Simulation summary

r2SCAN+rVV10 run on cubic strontium zirconate (100) on a tellurium dioxide (101) substrate finished: work of separation = 1.28 J/m², shortest distance across = 2.00 Å, interface dipole = -0.64 eV
r2SCAN+rVV10 run on LaNi2(110) on a bcc tungsten(110) substrate, fit 4 finished: work of separation = 3.82 J/m², shortest distance across = 2.34 Å, contact potential = -2.69 eV
r2SCAN+rVV10 run on lanthanum zirconate (110) on a CdZnTe2(100) [zincblende (110)] substrate finished: work of separation = 0.48 J/m², shortest distance across = 1.92 Å, interface dipole = -1.26 eV
r2SCAN+rVV10 run on Pd13Te3(111) on a germanium selenide (100) substrate (remark: this method failed a lab check: work of separation) finished: work of separation = 1.83 J/m²
r2SCAN+rVV10 run on Fm-3m Rb2SnCl6(111) on F-43m BAs(111)B finished: work of separation = 0.666 J/m², shortest distance across = 1.86 Å, interface dipole = -0.834 eV
r2SCAN+rVV10 run on cadmium telluride (111)B on a bismuth telluride (0001) substrate finished: work of separation = 0.40 J/m², shortest distance across = 3.16 Å
r2SCAN+rVV10 run on P42/mnm IrO2(110) on I4/mmm ZrAl3(001) finished: work of separation = 3.97 J/m², shortest distance across = 1.71 Å, contact potential = 1.79 eV
r2SCAN+rVV10 run on LuIr2(111) on a germanium selenide (100) substrate (remark: this method failed a lab check: work of separation) finished: work of separation = 2.21 J/m²
r2SCAN+rVV10 run on cobalt(II) oxide (100) on a barium stannate (100) substrate finished: work of separation = 2.36 J/m², shortest distance across = 2.10 Å, interface dipole = -0.00737 eV
r2SCAN+rVV10 run on P-4m2 AlInAs2(001) [zincblende (100)] on I4/mmm Ba3In2O6(001) finished: work of separation = 0.90 J/m², shortest distance across = 2.16 Å, interface dipole = 1.96 eV
r2SCAN+rVV10 run on PrPt2(110) on an yttrium fluoride (010) substrate (remark: this method failed a lab check: work of separation) finished: work of separation = 0.97 J/m²
r2SCAN+rVV10 run on tetragonal yttrium disilicide (001) on an indium monotelluride (100) substrate finished: work of separation = 0.678 J/m², shortest distance across = 2.68 Å, contact potential = 0.124 eV
r2SCAN+rVV10 run on Hf5Te4(100) on a gadolinium niobate (010) substrate (remark: this method failed a lab check: work of separation) finished: work of separation = 0.51 J/m²
r2SCAN+rVV10 run on aluminum arsenide (110) on a mercuric fluoride (110) substrate finished: work of separation = 3.03 J/m², shortest distance across = 1.71 Å
r2SCAN+rVV10 run on Pd(111) on HfO2(100) (polar orthorhombic hafnia structure) (remark: this method failed a lab check: a work of adhesion's change between two substrates) finished: work of separation = 1.42 J/m², work of adhesion (at most twice the metal's surface energy) = 1.42 J/m², contact angle = 104 degrees
r2SCAN+rVV10 run on HoTl(110) on a titanium nickel tin (110) substrate (remark: this method failed a lab check: work of separation) finished: work of separation = 2.54 J/m²
r2SCAN+rVV10 run on orthorhombic strontium zirconate (001) on a lead zirconate (100) substrate, fit 3 finished: work of separation = 1.35 J/m², shortest distance across = 2.02 Å, interface dipole = 0.293 eV
r2SCAN+rVV10 run on Co(0001) on SiO2(0001) (quartz structure) (remark: this method failed a lab check: a work of adhesion's change between two substrates) finished: work of separation = 0.320 J/m², work of adhesion (at most twice the metal's surface energy) = 0.322 J/m², contact angle = 151 degrees [experiment: Co on SiO2: work of adhesion 0.901 J/m² (1803 K, liquid metal, in Ar, sessile drop)]
r2SCAN+rVV10 run on iridium(001) on BaO-terminated barium zirconate (001) (remark: this method failed a lab check: a work of adhesion's change between two substrates) finished: work of separation = 1.31 J/m², work of adhesion (at most twice the metal's surface energy) = 1.31 J/m², contact angle = 129 degrees
r2SCAN+rVV10 run on Na3OCl(100) on a strontium sulfide (100) substrate finished: work of separation = 1.37 J/m², shortest distance across = 2.42 Å, interface dipole = -0.789 eV
r2SCAN+rVV10 run on R3m BaTiO3(11-20) on P21/c La2Si2O7(011) finished: work of separation = 1.09 J/m², shortest distance across = 2.33 Å, interface dipole = 1.69 eV
r2SCAN+rVV10 run on P63/mmc Zr2InN(0001) on I4/mmm Ba2PbO4(001) (remark: this method failed a lab check: work of separation) finished: work of separation = 4.85 J/m²
r2SCAN+rVV10 run on zirconium disilicide (010) on a MgAu(100) substrate, fit 2 finished: work of separation = 2.81 J/m², shortest distance across = 2.59 Å
r2SCAN+rVV10 run on thallium antimony telluride (0001) on a tungsten diselenide (0001) substrate finished: work of separation = 0.246 J/m², shortest distance across = 3.34 Å, interface dipole = -0.223 eV